Calculated properties

1. BaGa(BO3)F2 in P6_3/m: G0W0@r2SCAN, before the exciton calculated E_g (G0W0, no excitonic correction) 8.72 eV
2. orthorhombic BiSbSe3 in Pnma: G0W0@r2SCAN, before the exciton calculated E_g (G0W0, no excitonic correction) 1.44 eV